First-principles data

formula; symmetry; functional; remark; result
orthorhombic ditantalum pentoxide; Pmmn; DFT-PBEsol; -; "conventional cell volume 193.5 Å³; number of atoms in the cell 14"
VSi; Amm2; MACE-MPA-0 (machine-learned potential); doubtful: it relaxed to a cell whose proportions differ from the given one's by over 8%; "volume of the conventional unit cell 51.83 Å³; number of atoms in the cell 4"
Sr9Ti4O17; I4/mmm; DFT-r2SCAN; -; "unit cell volume 834.0 Å³; number of formula units Z 2"
hexagonal InN2SnZr4; P-6m2; vdW-DF3-opt2; -; "volume of the unit cell 137.8 Å³; number of formula units Z 1; volume per atom 17.22 Å³"
monoclinic C3NbSi3Sn; Pm; DFT-r2SCAN; -; unit-cell volume (8 atoms) 111.7 Å³
Ca4(CN2)N2; Pnma; DFT-r2SCAN; -; unit cell volume (Z = 4) 561.6 Å³
rhombohedral N2YZr; R-3m; DFT-r2SCAN; -; volume of the unit cell (hexagonal axes, 12 atoms) 157.8 Å³
tetragonal IrNbTa2; P4/mmm; r2SCAN-L; -; "volume of the unit cell 68.01 Å³; number of atoms in the cell 4"
rhombohedral N2SrZr; R-3m; BEEF-vdW; -; "volume of the unit cell (hexagonal axes) 177.9 Å³; number of atoms in the cell 12"
Au5Ga2Sn2; P-1; DFT-HSE06; -; cell volume V (Z = 1) 181.5 Å³
tetragonal Br4Cl2Cs2Sn; I4/mmm; PET-OMat-S (machine-learned potential); -; unit-cell volume (Z = 2) 687.7 Å³
MnCoRhSn; Pmmm; DFT-PBEsol; -; "unit-cell volume 56.30 Å³; number of atoms in the cell 4; volume per atom 14.08 Å³"